Calculated properties

KHfH2Cl8 (P-1) was studied in r2SCAN+rVV10, where its effective hole mass in the layer plane equals 8.2 mₑ, its hole DOS effective mass equals 9.7 mₑ, its effective DOS Nv (T = 300 K) equals 7.6e+20 cm⁻³, its VB1–VB2 splitting in the spin channel of the VBM equals 0.05 eV and its energy distance to the opposite-spin VBM equals 0.03 eV.